Computed values

HSE06 gives Ca2PbF6 (calcium lead fluoride) (space group Immm, No. 71) a computed VBM–CBM gap of 6.28 eV.
PBE+U gives YCr4Mn3O12 (yttrium chromium manganese oxide) (space group Im-3, No. 204) a largest atomic spin magnetic moment of 3.980 μ_B.
r2SCAN predicts that Ca2CuH6 (calcium copper hydride) (space group Fm-3m, No. 225) has a ρ of 2.88 g cm⁻³, a signed distance to the hull of all other phases (positive above) of 99 meV atom⁻¹, a cohesive energy E_c of 2.80 eV/atom and a N(E_F) of 0.28 per eV per atom.
GFN1-xTB (tight binding) predicts that zinc-blende SiGe (at p = 1.5 GPa) has a computed smallest valence-to-conduction band gap at the same k-point of 1.849 eV.